SnSi2O6 [C2/c, #15] by PBE → cell volume (36 atoms) 454.8 Å³, volume per atom 12.63 Å³